DFT (r2SCAN) gives SnPd4Ba2As3 (space group No. 115) a nearest neighbours (Pd–As) of 2.60 Å, a nearest neighbours (Pd–Sn) of 2.67 Å and a nearest neighbours (Ba–Pd) of 3.41 Å. DFT (r2SCAN) predicts that ReTlKF6 (space group No. 163) has a nearest neighbours (Re–F) of 1.96 Å, a nearest neighbours (K–F) of 2.68 Å and a nearest neighbours (Tl–F) of 2.77 Å. r2SCAN+U predicts that copper(II) hexafluorozirconate (space group No. 139) has a nearest neighbours (Cu–F) of 1.89 Å and a nearest neighbours (Zr–F) of 2.00 Å. r2SCAN+rVV10 predicts that In6SnCl8 (space group R-3) has a nearest neighbours (In–Cl) of 2.80 Å and a nearest neighbours (Sn–Cl) of 2.80 Å. r2SCAN+rVV10 gives C10H12N2O3S (space group No. 2) a nearest neighbours (C–S) of 1.74 Å. DFT (r2SCAN) predicts that Na2Hg2IrO6 (space group C2/m) has a nearest neighbours (Ir–O) of 1.86 Å, a nearest neighbours (Hg–O) of 2.02 Å and a nearest neighbours (Na–O) of 2.35 Å. DFT (r2SCAN) gives type-II clathrate Si (space group Fd-3m) a nearest neighbours (Si–Si) of 2.34 Å. DFT (r2SCAN) gives Pd3Pt2Sb (space group Cmmm) a nearest neighbours (Pd–Pd) of 2.77 Å and a nearest neighbours (Pt–Sb) of 2.78 Å. DFT (r2SCAN) predicts that IrY2O6 (space group No. 136) has a nearest neighbours (Ir–O) of 1.93 Å and a nearest neighbours (Y–O) of 2.22 Å. DFT (r2SCAN) predicts that Rh3Ti2Ge (space group No. 65) has a nearest neighbours (Ti–Rh) of 2.65 Å and a nearest neighbours (Rh–Ge) of 2.68 Å. DFT (r2SCAN) gives NbNi6Zn5 (space group P2/m) a nearest neighbours (Ni–Zn) of 2.48 Å and a nearest neighbours (Nb–Ni) of 2.53 Å. r2SCAN+U predicts that Ca2CoPtO6 (space group P-1) has a nearest neighbours (Co–O) of 1.89 Å, a nearest neighbours (Pt–O) of 1.98 Å and a nearest neighbours (Ca–O) of 2.28 Å. DFT (r2SCAN) predicts that LaY2Ni2 (space group C2/c) has a nearest neighbours (Ni–Ni) of 2.53 Å, a nearest neighbours (Y–Ni) of 2.73 Å and a nearest neighbours (La–Ni) of 2.74 Å. r2SCAN+rVV10 gives AgCe2CsSe4 (space group No. 63) a nearest neighbours (Ag–Se) of 2.62 Å, a nearest neighbours (Ce–Se) of 2.96 Å and a nearest neighbours (Cs–Se) of 3.45 Å. DFT (r2SCAN) predicts that Cr6Ti7 (space group No. 12) has a nearest neighbours (Cr–Cr) of 2.41 Å, a nearest neighbours (Ti–Ti) of 2.53 Å and a nearest neighbours (Ti–Cr) of 2.56 Å. DFT (r2SCAN) predicts that Pa3B2C4 (space group Immm) has a nearest neighbours (B–C) of 1.56 Å and a nearest neighbours (Pa–C) of 2.41 Å. r2SCAN+rVV10 gives ordered Ba0.75Ca0.25S (space group No. 123) a nearest neighbours (Ca–S) of 2.92 Å and a nearest neighbours (Ba–S) of 3.02 Å. r2SCAN+rVV10 gives C18H8F16I2N4 (space group No. 2) a nearest neighbours (C–H) of 1.08 Å, a nearest neighbours (N–N) of 1.25 Å, a nearest neighbours (C–N) of 1.33 Å, a nearest neighbours (C–F) of 1.34 Å, a nearest neighbours (C–C) of 1.38 Å and a nearest neighbours (C–I) of 2.19 Å. DFT (r2SCAN) predicts that Ti4GeN3 (space group No. 194) has a nearest neighbours (Ti–N) of 2.08 Å and a nearest neighbours (Ti–Ge) of 2.71 Å. r2SCAN+rVV10 predicts that Na3AlSe3 (space group P21/c) has a nearest neighbours (Al–Se) of 2.34 Å and a nearest neighbours (Na–Se) of 2.86 Å. DFT (r2SCAN) predicts that In2CuPd4La (space group No. 166) has a nearest neighbours (Pd–Cu) of 2.57 Å, a nearest neighbours (Pd–In) of 2.68 Å and a nearest neighbours (La–Pd) of 3.16 Å. r2SCAN+rVV10 predicts that Na2HgZrSe4 (space group P2/m) has a nearest neighbours (Zr–Se) of 2.71 Å, a nearest neighbours (Hg–Se) of 2.75 Å and a nearest neighbours (Na–Se) of 2.87 Å. DFT (r2SCAN) gives Pu3Na4AsS8 (space group No. 166) a nearest neighbours (As–S) of 2.65 Å, a nearest neighbours (Pu–S) of 2.78 Å and a nearest neighbours (Na–S) of 2.90 Å. DFT (r2SCAN) gives CuCa2O2I (space group No. 166) a nearest neighbours (Cu–O) of 1.80 Å, a nearest neighbours (Ca–O) of 2.30 Å and a nearest neighbours (Ca–I) of 3.30 Å.